Computed values

1. iridium ruthenium selenide Ir<sub>3</sub>RuSe<sub>8</sub> (R-3): DFT (PBEsol) unit-cell volume (hexagonal axes, Z = 3) 641.7 Å³
2. Cd6Sn2S4Te3Se (Fmm2): DFT (r2SCAN) unit-cell volume (64 atoms) 1572 Å³
3. CaPd3B (P4mm): mBEEF unit-cell volume 77.80 Å³, number of atoms in the cell 5
4. aluminium trichloride (C2/m): PET-OMat-S+D3(BJ) (machine-learned potential) unit-cell volume 356.3 Å³, number of atoms in the cell 16